Computed values

ZnCdGe₂P₄ (I4̄), gap: G0W0, wavelength: 589, thickness: 500 by an independent-particle absorption spectrum (r²SCAN+rVV10, shifted to G0W0's gap) -> computed blueshift of the optical absorption onset from the electronic band gap 0.14 eV, real part of the complex refractive index at 589 nm 3.72, birefringence Δn at 589 nm 0.074
AlLiTe₂ (I4̄2d) by an independent-particle absorption spectrum (r²SCAN, shifted to HSE06's gap) -> computed blueshift of the optical absorption onset from the electronic band gap 0.56 eV, birefringence Δn at 589 nm 0.025, real part of the complex refractive index at 589 nm 2.56
HP-Bi₂O₃ by an independent-particle absorption spectrum (r²SCAN, shifted to HSE06's gap) -> computed blueshift of the optical absorption onset from the electronic band gap 0.16 eV, birefringence Δn at 589 nm 0.045, real part of the complex refractive index at 589 nm 2.56; vs measured: Bi2O3 (P21/c): refractive index 2.45 (at 589 nm)